DFT results

rhombohedral Ba4NpSe6 (barium neptunium selenide) [R-3c] | r2SCAN+rVV10 | centre of gravity of the occupied Se 4p states with respect to the top of the valence band: -1.65 eV
monoclinic ZrTi2NiPd3As4 [Pm] | r2SCAN meta-GGA | unscreened plasma frequency: 1.03 eV | Fermi-surface rms average of v_F: 2.25 ×10⁵ m/s | bulk resistivity × electron mean free path: 108 ×10⁻¹⁶ Ω m² | ħω_p,min: 0.86 eV | max. plasma freq.: 1.12 eV | best-axis ρλ: 89.2 ×10⁻¹⁶ Ω m²
LaPt4Sn [F-43m] | r2SCAN meta-GGA | density of states at the Fermi energy: 0.65 per eV per atom
rhombohedral HgCd5S4Te2 [R3] | HISS | min. optical phonon freq. at Γ (imag. as negative): 34.80 cm^-1
orthorhombic ZrTeSe2 [Pmn2_1] | HSE06 hybrid DFT | calculated minimum direct band gap: 1.09 eV | calculated fundamental gap including spin–orbit effects: 0.76 eV
HfAlSrOx glass (Hf:Al:Sr = 54:23:23) | r2SCAN+rVV10 (remark: a learned potential made the glass; this method failed its lab check; its conductivities tend to be low) | Allen–Feldman thermal conductivity κ_AF at room temperature: 0.700 W/(m K) | thermal diffusivity α at room temperature: 0.302 mm²/s
TiAuGa [F-43m] | r2SCAN shifted to the HSE06 gap | long-wavelength refractive index: 4.61 | electronic contribution to the dielectric constant: 21.2 | optical constant n at 589 nm: 5.41 | direct absorption onset at α = 1 μm⁻¹: 1.38 eV | calculated absorption threshold measured from the band-gap energy: 0.41 eV | direct absorption onset at α = 10 μm⁻¹: 1.64 eV
Ni4CuIn [F-43m], neutral N interstitial, 24-atom cell, from the pure elements | HSE06 hybrid DFT (remark: not the ground state; doubtful: it includes the strain energy of another functional's geometry) | energy of formation: 1.2 eV
Na3Ce2YS6 [C2/m] | r2SCAN meta-GGA | energy above the convex hull: 4 meV/atom | atomization energy per atom: 4.86 eV/atom | ρ_calc: 3.61 g/cm³
amorphous Si3N4, S on N's site, mean over sites | HSE06 hybrid DFT (remark: this method failed its lab check in oxides; a learned potential made the glass; only 3 of 6 sites gave a value) | defect U_eff, charge state 0: 0.14 eV
tetragonal Mg-Pd-Au compound Mg6PdAu [I4/mmm] | r2SCAN meta-GGA | free-carrier plasma energy without interband screening: 6.88 eV | minimum unscreened plasma energy over polarizations: 6.45 eV | lowest-energy plasmon: 10.33 eV | negative of the ratio of the real to the imaginary part of the permittivity at 633 nm: 1.3 | solar absorptance at zero transmittance: 20 % | visible transmittance T_vis at a film thickness of 10 nm: 24 %
cubic Sc-Hf-Fe compound ScHfFe4 [F-43m] | r2SCAN meta-GGA | unscreened plasma frequency: 3.32 eV | Fermi-surface rms average of v_F: 4.06 ×10⁵ m/s | bulk resistivity × electron mean free path: 20.8 ×10⁻¹⁶ Ω m² | charge-current spin polarization P_j: 54 %
tetragonal Ba-Pd-Pt-Zn compound Ba2PdPt3Zn4 [P-4m2] | r2SCAN meta-GGA | d_NN(Pd–Zn): 2.57 angstrom | d_NN(Pt–Zn): 2.57 angstrom | d_NN(Ba–Pd): 3.39 angstrom
Mo(110)/VN(001) stack | r2SCAN+rVV10 | work of interfacial separation per unit area: 3.04 J/m^2 | effective work of adhesion min(W_sep, 2γ_metal): 3.04 J/m^2 | equilibrium contact angle: 96 degrees | interlayer distance at the interface: 1.96 angstrom
Gd5Sn3O [I4/mcm] | r2SCAN meta-GGA | average Bader volume of Gd: 20.9 Å³ | average Bader volume of Sn: 39.9 Å³ | average Bader volume of O: 13.9 Å³
NH3 [P212121] | r2SCAN+D4 | V/N: 7 Å^3/atom
tetragonal Ni-Pd-Cu compound Ni2PdCu [P4/mmm] | r2SCAN meta-GGA | optical absorption per unit volume of a small spherical particle in water between 400 and 700 nm: 18 μm²/μm³ | optical absorption per unit volume of a small spherical particle in water between 700 and 1350 nm: 3.8 μm²/μm³
hexagonal Ti5Sn3N (titanium tin nitride) [P6_3/mcm], Mössbauer hyperfine parameters of 119Sn | r2SCAN meta-GGA | δ(Sn) relative to CaSnO3 or SnO2: 1.72 mm/s | electric quadrupole splitting at the tin nucleus: 1.55 mm/s | V_zz(Sn): -17.6 ×10²¹ V/m² | EFG asymmetry parameter η at the Sn site: 0.59
monoclinic Ta2O3(TeO3)2 [P2_1/c] | r2SCAN meta-GGA | ∂E_g/∂p: 39.0 meV/GPa | calculated band gap volume deformation potential: -2.04 eV | calculated derivative of the smallest direct gap with respect to ln V: -1.65 eV | B: 52.2 GPa
tetragonal Cd3ZnTe4 (cadmium zinc telluride) [I-42m], Li at the Zn position | r2SCAN+rVV10 with HSE06 band edges | transition level ε(0/-1) measured from the VBM: 0.06 eV | transition level ε(0/-1) measured down from the CBM: 1.65 eV
LaGdZn6Si3 [P-6] | r2SCAN meta-GGA | average Bader volume of La: 21.7 Å³ | average Bader volume of Gd: 18.3 Å³ | average Bader volume of Zn: 15.7 Å³ | average Bader volume of Si: 21.0 Å³
monoclinic Cs3Pm2AcTe6 (cesium promethium actinium telluride) [C2/m] | r2SCAN+rVV10 shifted to the HSE06 gap | refractive index at 589 nm normal to the ab plane: 2.56 | index of refraction along b at a wavelength of 589 nm: 2.75 | refractive index along the a axis at 589 nm: 2.76
BaAgSeF [P4/nmm], interstitial H | HSE06 hybrid DFT | transition level ε(+1/-1) measured from the VBM: 1.49 eV | transition level ε(+1/-1) measured down from the CBM: 0.78 eV
TaMnB2 [Pnma] | r2SCAN meta-GGA | formation energy per atom: -0.6 eV/atom